PtPdSi₂ (P2₁/m) was studied in optB88-vdW, where its enthalpy of formation equals -0.48 eV atom⁻¹.

Rb₂YScSe₃S (Pm) was studied in SevenNet-0 (machine-learned potential), where its enthalpy of formation equals -1.71 eV atom⁻¹.

Within r2SCAN meta-GGA, SrNi₃As₂ (C2/m) is found to have an enthalpy of formation of -0.59 eV atom⁻¹.

HfSn₂SiO₈ (Immm) was studied in LAK, where its enthalpy of formation equals -2.58 eV atom⁻¹.

KTlFeCl₅ (C2/c) was studied in r2SCAN+U+rVV10, where its enthalpy of formation equals -1.35 eV atom⁻¹.

Within DFT-LDA, CsLiAu₂F₈ (Imm2) (remark: doubtful: it includes the strain energy of another functional's geometry) is found to have an enthalpy of formation of -1.83 eV atom⁻¹.

AgCrSnSe₄ (Imma) was studied in r2SCAN meta-GGA, where its enthalpy of formation equals -0.54 eV atom⁻¹.

Mg₂ScAl (P4/mmm) was studied in rVV10, where its enthalpy of formation equals -0.19 eV atom⁻¹.

MgPt4PdSb (P4/mmm) was studied in MS-B86bl, where its enthalpy of formation equals -0.51 eV atom⁻¹.

YZrB₄ (P6/mmm) was studied in r2SCAN meta-GGA, where its enthalpy of formation equals -0.85 eV atom⁻¹.

Pt₂SnSiS₂ (P2₁) was studied in DFT-LDA (remark: doubtful: it includes the strain energy of another functional's geometry), where its enthalpy of formation equals -0.74 eV atom⁻¹.

Ca₃InP₃ (Pnma) was studied in r2SCAN meta-GGA, where its enthalpy of formation equals -1.16 eV atom⁻¹.

ZnGa₂Te₃S (P1) was studied in r2SCAN+rVV10, where its enthalpy of formation equals -0.53 eV atom⁻¹.

Ba₃HfZrTiO₉ (P3m1) was studied in r2SCAN+D3(BJ)-ATM, where its enthalpy of formation equals -3.59 eV atom⁻¹.

ordered Ta₀.₅Nb₀.₅W (P2/m) was studied in r2SCAN+SOC, where its enthalpy of formation equals -0.05 eV atom⁻¹.

Na₃SbO₄ (trisodium antimonate) (P-43n) was studied in MACE-MPA-0 (machine-learned potential), where its enthalpy of formation equals -1.69 eV atom⁻¹. In experiments on Na3SbO4 (phase not stated), the formation enthalpy is -352 kcal/mol (298 K).